DD-RSH-CAM run on Mg2HgCdS4 [I-42m], S vacancy (remark: further charges may be stable) finished: (2+/0) level relative to the valence band maximum = 1.89 eV, (2+/0) level's depth below the conduction band minimum = 1.39 eV
r2SCAN run on Sr3Sb2P [P-62m] finished: cell volume per atom = 34.4 Å³ per atom
r2SCAN+rVV10 run on F-43m TiPtGe(100) on I-42d CdSiAs2(101), fit 2 finished: W_sep = 1.64 J/m^2, shortest film–substrate distance = 2.33 Å, interfacial dipole shift = 0.0711 eV
r2SCAN run on LaMg4Pt2 [P4_2/mnm] finished: lanthanum 5d occupation number per atom = 2.4, occupied La 5d band center relative to the Fermi level = -2.43 eV, lanthanum 4f occupation number per atom = 0.2, occupied La 4f band center relative to the Fermi level = -2.02 eV, platinum 5d occupation number per atom = 9.4, occupied Pt 5d band center relative to the Fermi level = -3.31 eV
r2SCAN+rVV10 run on cubic ZrIr3(111) deposited on hexagonal WSe2(0001) (remark: this method failed a lab check: work of separation) finished: W_sep = 1.55 J/m^2
r2SCAN run on Sc4Pd2ZnAl [R-3m] finished: optical reflectivity R at 450 nm = 38 %, optical reflectivity R at 550 nm = 35 %, optical reflectivity R at 633 nm = 39 %, optical reflectivity R at 650 nm = 40 %
r2SCAN run on Cu2In2Se3S [C2], (110)-oriented surface, outermost layer S, subsurface In and, on the other side, outermost layer Cu, subsurface Se finished: avg. surface energy γ_s = 0.48 J/m^2, mean surface stress (f_xx + f_yy)/2 (tension positive) = 0.0 N/m
r2SCAN run on Cd3Hg2Se5 [Imm2] finished: θ_D from the mean sound velocity = 163.8 K
r2SCAN run on Li2CdGeSe3Te [Cm] finished: density = 4.491 g/cm^3, avg. NN distance r_NN = 2.476 Å, length of lattice vector a = 8.458 Å, b lattice parameter = 8.310 Å, unit-cell parameter c = 7.201 Å, β (conventional cell) = 124.6 degrees
HSE06 run on MoPt4 [I4/m], +0.5% isotropic strain within the (001) plane finished: electronic density of states near the Fermi level (within about 0.2 eV) = 0.643 states/eV per atom, energy relative to the unstrained structure = 0.794 meV atom⁻¹, half-trace of the in-plane stress tensor (compression negative) = 1.792 GPa
r2SCAN run on V5Ni [Cmmm], lattice fixed to that of V5Pt finished: avg. NN distance r_NN = 2.543 Å, mean bond length between the Ni site and its 14 nearest neighbours = 2.768 Å
r2SCAN run on As48Se26Te18Si8 glass (remark: a learned potential made the glass) finished: low-frequency dielectric constant = 13.266
r2SCAN run on Ag2Ga2TeS3 [C2], T = 300 K finished: phonon frequency below which 50% of the heat is carried = 32 cm⁻¹, phonon frequency below which 90% of the heat is carried = 122 cm⁻¹
r2SCAN+rVV10 run on Cs2RhO3 [Cmcm] finished: paramagnetic Curie–Weiss temperature = -4.2 K
r2SCAN+rVV10 run on NiAl(110) bonded to rutile-structured GeO2(110) (remark: this method failed its lab check) finished: W_sep = 1.43 J/m^2, work of adhesion (capped at twice the metal surface energy) = 1.43 J/m^2, Young contact angle θ_Y = 107 degrees
r2SCAN+U shifted to the HSE06 gap run on Na4MnO4 [P-1] finished: index of refraction at 589 nm for light polarized 29° from the c-axis = 1.76, refractive index n for 589 nm light polarised nearly normal to the b–c plane = 1.82, n(589 nm) at 30° from the b axis = 1.94
r2SCAN+U run on Ag2FeF6 [P4_2/mnm] finished: distance between the nearest iron and fluorine atoms = 1.90 Å, distance between the nearest silver and fluorine atoms = 2.21 Å
r2SCAN run on TiCo2Be [Fm-3m] finished: formation energy from the elements = -0.35 eV per atom
r2SCAN run on alpha-cristobalite GeO2 [P41212] finished: average frequency weighted by the Ge partial VDOS = 300 cm⁻¹, average frequency weighted by the O partial VDOS = 492 cm⁻¹
r2SCAN+rVV10 run on Fr3LaBr6 [P4_2/m] finished: electric field gradient V_zz at La = -2.87 ×10²¹ V/m², electric field gradient asymmetry η at the lanthanum nucleus = 0.40, size of the La NMR quadrupolar coupling C_Q = 14.3 MHz, highest pure quadrupole resonance frequency of lanthanum = 3.01 MHz
r2SCAN+rVV10 run on C4H8N2O2S [P-1] finished: energy above hull (E_hull) = 367 meV atom⁻¹, cohesive energy of the solid = 4.15 eV per atom, density = 1.59 g/cm^3
r2SCAN run on Zr6N5 [I4/mmm] finished: formation energy from the elements = -1.76 eV per atom
r2SCAN+rVV10 run on SrSc2Se4 [P2/m] finished: hole mass along the a-axis = 0.24 m_0, m_h* along b = 0.63 m_0, effective mass of holes along c* = 2.8 m_0
r2SCAN run on SrMgAu2Si [I-4m2] finished: CIE L* = 82, CIELAB a* = 0.00, CIELAB yellow-blue coordinate b* = -1, chroma C* = 1